Computed values

Ag₂GaAlO₄ (P3̄m1) by DFT-r2SCAN => C11 285 GPa, C12 93.8 GPa, C13 74.9 GPa, C33 478 GPa, C44 14.9 GPa, C14 0.1 GPa
ScSeCl, neutral Se vacancy in a sheet, 36-atom cell, from the pure elements by DFT (LDA) (remark: doubtful: it includes the strain energy of another functional's geometry) => defect formation enthalpy ΔHf 4.0 eV
PtAuZn₄ (C2/m) by DFT-r2SCAN => N(EF) with SOC 0.30 per eV per atom
tetragonal erbium phosphate, Zr incorporated on the Er sublattice (ZrEr) by DFT-HSE06 (remark: 4f levels left out) => (+/0) CTL above the VBM 5.16 eV, donor ionization energy (+/0) 2.92 eV, acceptor ionization energy (0/-) 7.86 eV
Cs₂TlPu₃O₁₂ (C2/m) by r²SCAN+U => minimum Pu–O interatomic distance 1.79 Å, minimum Tl–O interatomic distance 1.99 Å, minimum Cs–O interatomic distance 3.15 Å
Cs₂CN₂ (Immm) by r²SCAN+rVV10 => minimum C–N interatomic distance 1.23 Å, minimum Cs–N interatomic distance 3.06 Å
CaGaP (Pna2₁) by DFT-r2SCAN => average volume per atom 22 Å3/atom
chalcopyrite AgGaS2 (I-42d) by DFT-r2SCAN => single-axis rms displacement u_rms (Ag, 0 K) 0.055 Å, single-axis rms displacement u_rms (Ga, 0 K) 0.044 Å, single-axis rms displacement u_rms (S, 0 K) 0.052 Å
NiRhAs6 (C2/m) by DFT-r2SCAN => avg. Bader charge (Ni) 0.13 e, avg. Bader charge (Rh) -0.13 e, avg. Bader charge (As) 0.00 e
VCo₃ (P6₃/mmc) by RPBE => total magnetic moment per atom 0.5 μB per atom
scandium iodide (R3̄) by r²SCAN+rVV10 => C15 -1.2 GPa
Sr₂AgGa (Amm2) by DFT (LDA) => ΔHf -0.3 eV/atom
C8H3B2Br4MnO3 (P-1) by r²SCAN+rVV10 => electric field gradient Vzz at Mn 5.79 ×10²¹ V/m², (Vxx − Vyy)/Vzz at the Mn site 0.52, absolute value of the nuclear quadrupole coupling constant of manganese 46.2 MHz, maximum manganese nuclear quadrupole resonance (NQR) frequency 13.2 MHz
K₂MnCl₄Br₂ (I4/mmm), under uniaxial strain of +2.4% in the [001] direction by DFT-PBEsol => computed energy gap 0.7 eV
L12-ordered Mn₃Ir by DFT-r2SCAN => CIELAB lightness 82, CIE 1976 a* coordinate 0.00, colour coordinate b* 1, C* value in CIELAB color space 1
In₅PbSb₃Te (P1) by r²SCAN+rVV10 => average volume per atom 36 Å3/atom
SrPt₃Au₉ (C2/m) by DFT-r2SCAN => mean Bader atomic volume of strontium 17.5 Å^3, mean Bader atomic volume of platinum 17.8 Å^3, mean Bader atomic volume of gold 19.3 Å^3
rhombohedral lanthanum tungsten nitride, calculated at 300 K by DFT-r2SCAN => median heat-carrier MFP 16 nm, median group velocity of heat-carrying phonons 3.1 km/s, median τph (heat carriers) 6.8 ps
cadmium germanium nitride(110) (I4̄2d), top layer N, then CdGe by DFT-r2SCAN => occupied surface-state level above the bulk VBM 0.16 eV, mean in-plane tensile surface stress 0.4 N/m
TiO2–La2O3–Nb2O5 glass (88.3 mol% TiO2, 7.3 mol% La2O3, 4.5 mol% Nb2O5) by DFT-r2SCAN (remark: a learned potential made the glass) => static relative permittivity 32.048
CsGdZnTe₃ (Cmcm), neutral Gd vacancy (VGd), simulation box of 36 atoms by DFT-PBEsol => mean radial displacement of the defect's first coordination shell (positive outward) -0.022 Å, maximum atomic displacement in the host lattice 0.100 Å
Ti₂NbGe (P4/mmm) by DFT-r2SCAN => number of electrons in occupied 3d states per Ti atom 2.9, DOS-weighted average of E − EF over occupied Ti 3d states -1.46 eV, number of electrons in occupied 4d states per Nb atom 4.6, DOS-weighted average of E − EF over occupied Nb 4d states -1.58 eV, number of electrons in occupied 4s states per Ge atom 1.3, DOS-weighted average of E − EF over occupied Ge 4s states -9.24 eV
BaCaFeF7 (P2/c), at 300 K by r²SCAN+U => third-order force as a percentage of the second-order force for classical thermal displacements 21, four-phonon percentage of the total scattering rate of heat-carrying phonons 21, percentage contribution of tunneling to thermal conductivity 51
Sr₃CaMnO₆ (R3̄c), calculated at 600 K by r²SCAN+U => third-order force as a percentage of the second-order force for classical thermal displacements 19, four-phonon percentage of the total scattering rate of heat-carrying phonons 9, percentage contribution of tunneling to thermal conductivity 17